film of HfO2(101) (P42/nmc) on InSe(0001) (P-6m2) by r²SCAN+rVV10 with HSE06 band edges -> valence offset (film less substrate) -2.18 eV, conduction offset (film less substrate) 3.02 eV
Sr2AcCoO5 [#140] by r²SCAN+U -> energy above hull 35 meV/atom, density 6.81 g/cm³, formation energy with spin-orbit coupling -2.736 eV/atom
InSn3 [#139] by r2SCAN meta-GGA -> calculated band gap 0.0 eV
K2U3O8(IO3)4 (011) [#2] by r2SCAN meta-GGA -> surface ionization energy 5.6 eV
K2BaCeBr8 [#47] by r²SCAN+rVV10 shifted to the HSE06 gap -> calculated onset above band gap 0.50 eV, onset of direct absorption at 10 per μm 1.98 eV, direct absorption at 589 nm 15 per μm, efficiency of an ideal solar cell 0.5 μm thick by direct absorption 19.6 %
Cs6Au2I3Br [#12] by r²SCAN+rVV10 -> electrons per atom (filled shells, Br 4p) 5.8, band centre from the valence band top (filled shells, Br 4p) -1.34 eV
Rh2ZnB2 [#139] by r2SCAN meta-GGA -> states at the Fermi level 0.23 per eV per atom
Ba3NpF10 [#63] by r2SCAN meta-GGA -> volume 17 Å³ per atom
AgIn2S3Cl [#166] by r²SCAN shifted to the HSE06 gap -> refractive index at 589 nm (across c) 2.72, refractive index at 589 nm (along c) 2.46
BaMg2In2 [#139], using the BaMg2Au2 cell parameters by r2SCAN meta-GGA -> lowest optical phonon at the zone centre (negative if imaginary) 90.93 cm⁻¹
WMo3Se2S6 [#187] by r²SCAN and r²SCAN+rVV10 -> static dielectric constant 12
La5Ag2Au5 [#12] by r2SCAN meta-GGA -> electrons per atom (filled shells, La 5d) 2.2, band centre from the Fermi level (filled shells, La 5d) -2.32 eV, electrons per atom (filled shells, La 4f) 0.2, band centre from the Fermi level (filled shells, La 4f) -2.24 eV, electrons per atom (filled shells, Ag 4d) 9.7, band centre from the Fermi level (filled shells, Ag 4d) -5.43 eV
Cs2Bi8Se13 [#11] by r²SCAN+rVV10 -> mean Bader charge (Cs) 0.80 e, mean Bader charge (Bi) 1.11 e, mean Bader charge (Se) -0.81 e
HfNiPdSn [#216] by r2SCAN meta-GGA -> permittivity at 633 nm (ε1) 4.6, permittivity at 633 nm (ε2) 20
V4S2Te3Se3 [Pm] by r²SCAN+rVV10 -> formation energy -0.7 eV per atom
SrAg3 [#59] by r²SCAN+SOC -> density of states within about 0.2 eV of the Fermi level 0.356 states/eV per atom, energy relative to the R-3m structure -0.83 meV/atom
CsRbFe2Se4 [#5] by r²SCAN+rVV10 -> effective density of valence states at 300 K 3.3e+19 per cm³, distance to the next valence band of its spin 0.17 eV, distance to the valence top of the other spin 0.03 eV
MnFe2 [#141] by r2SCAN meta-GGA -> absorption of a small sphere in water (400 to 700 nm) 15 μm²/μm³, absorption of a small sphere in water (700 to 1350 nm) 3.3 μm²/μm³
magnesium cyanamide (MgCN2) [#166] by AMSET without the carriers' screening of phonons (r²SCAN's bands fitted to HSE06's, with spin-orbit coupling) -> share of polar phonons in the pure crystal's scattering of holes at 600 K 97 %, ratio of the best axis's peak power factor with holes at 600 K by AMSET to the worst axis's at that doping 1.2, peak power factor with holes at 600 K by AMSET along the best axis 5.2 μW/(cm K²), conductivity with 10¹⁹ holes per cm³ at 600 K by AMSET 3 S/cm, mobility with 10¹⁹ holes per cm³ at 600 K by AMSET 2 cm²/(V s)
strontium molybdate (SrMoO4) [#14], substitutional N on the O site, Wyckoff 4e, x = 0.34, y = 0.6, z = 0.01 by r²SCAN with HSE06 band edges (remark: further charges may be stable) -> zero phonon line (electron capture at charge 0) 3.16 eV, relaxation energy (electron capture at charge 0) 1.07 eV, mean phonon energy (electron capture at charge 0) 64 meV, lower bound on the Huang Rhys factor (electron capture at charge 0) 16.7, classical barrier to nonradiative capture (electron capture at charge 0) 1.03 eV, emission peak if radiative (electron capture at charge 0) 2.10 eV
SrCoAgP [P4/nmm] by r2SCAN meta-GGA -> resistivity times mean free path along worst axis 145 ×10⁻¹⁶ Ω m²
FrGdCdTe3 [#63], 155Gd Mössbauer spectrum by r²SCAN+rVV10 -> isomer shift against a source in SmPd3 (Gd) 0.55 mm/s, quadrupole coupling (Gd) 2.93 mm/s, field gradient Vzz (Gd) 6.65 ×10²¹ V/m², field gradient's asymmetry (Gd) 0.04
Ir8Cu [#139] by r2SCAN meta-GGA -> field gradient Vzz (Cu) -0.16 ×10²¹ V/m², field gradient's asymmetry (Cu) 0.00, quadrupole coupling size (Cu) 0.833 MHz, highest NQR line (Cu) 0.416 MHz
Ca2Cu3Ge [P63/mmc], Sn substituting for Ge, 1 in 6 by r2SCAN meta-GGA -> density of states within about 0.4 eV of the Fermi level 0.398 states/eV per atom
Ti2Pd3Al [Cmmm] by r2SCAN meta-GGA -> mean Bader charge (Ti) 1.34 e, mean Bader charge (Pd) -1.46 e, mean Bader charge (Al) 1.70 e
BaPbO3(121) (Imma) with a PbSe(110) (Fm-3m) overlayer by r²SCAN+rVV10 -> work of separation 1.17 J/m², shortest distance across 1.80 Å
RhPd2Cu5 [#139] by r2SCAN meta-GGA -> volume 13 Å³ per atom
Ag2Pd(SO4)2 [#2] by HSE06 hybrid DFT -> calculated least direct gap 3.32 eV, calculated band gap with spin-orbit coupling 3.20 eV
TiV2Fe3 [#123] by r2SCAN meta-GGA -> quadrupole coupling size (V) 0.126 MHz, highest NQR line (V) 0.027 MHz
CrSb(SeO3)4 [#14] by r²SCAN+U -> elastic constant (C44) 51.4 GPa, elastic constant (C55) 51.1 GPa, elastic constant (C66) 49.1 GPa, elastic constant (C15) 0.1 GPa, elastic constant (C25) -2.8 GPa, elastic constant (C35) 2.0 GPa
Dy3Si2O6Cl5 [#12] by r2SCAN meta-GGA -> hole mass (along b) 3.1 m_e, hole mass (at 10° from c) 5.4 m_e, hole mass (at 10° from the normal to the bc plane) 14 m_e
Nb2Co3B2 [C2/m] by r2SCAN meta-GGA -> bulk modulus 247 GPa